Calculated properties

crystal, space group, functional, remark, result
MnFePt6Ni, Fmm2, DFT-PBEsol, -, volume of the unit cell 502.5 Å³; number of atoms in the cell 36; volume per atom 13.96 Å³
α-Zn3(PO4)2, C2/c, DFT-HSE06, -, unit cell volume 694.7 Å³; number of formula units Z 4
VZr2Se2S4, C2/m, HSE06+D3(BJ), doubtful: the cell isn't fully relaxed, unit cell volume (Z = 2) 374.8 Å³
Bi3SbSe2Te4, R3m, PET-OMat-S+D3(BJ) (machine-learned potential), -, unit cell volume (hexagonal axes) 945.4 Å³; number of atoms in the cell 30
MgNb12PbSi4C6, P-6, DFT-r2SCAN, -, unit-cell volume (Z = 1) 350.2 Å³
W3MoC4, P-6m2, DFT-r2SCAN, -, conventional cell volume 83.20 Å³; number of formula units Z 1
LiTaO2F2, I-4m2, r²SCAN+rVV10, -, conventional cell volume 142.3 Å³; number of formula units Z 2; volume per atom 11.86 Å³
Ti4AlAsN2, P-6m2, DFT-r2SCAN, -, cell volume V (Z = 1) 104.0 Å³; volume per atom 13.00 Å³
CaLaW4Si4C2, P4/mmm, DFT-r2SCAN, -, volume of the conventional unit cell 193.7 Å³; number of formula units Z 1; volume per atom 16.14 Å³
Sr2ZnO2ClBr, I4mm, r²SCAN+D3(BJ)-ATM, -, cell volume 263.3 Å³; number of atoms in the cell 14; volume per atom 18.80 Å³
NaTlGeF6, F-43m, PET-MAD-S 1.6 (machine-learned potential), -, volume of the unit cell (36 atoms) 565.4 Å³
HfZr3Pt4Al2Bi2, C2, DFT-PBEsol, -, volume of the conventional unit cell 503.2 Å³; number of formula units Z 2; volume per atom 20.97 Å³
AuIn2, C2/c, HSE03, -, unit cell volume (Z = 4) 268.6 Å³
titanite-type CaGe2O5, C2/c, PET-OMat-S (machine-learned potential), -, conventional cell volume 380.0 Å³; number of formula units Z 4
AgIn3Sb2Se2, P-4m2, SG4, -, unit-cell volume 246.7 Å³; number of atoms in the cell 8
B2 RhY, Pm-3m, DFT-PBEsol, -, volume of the unit cell (2 atoms) 38.73 Å³; volume per atom 19.36 Å³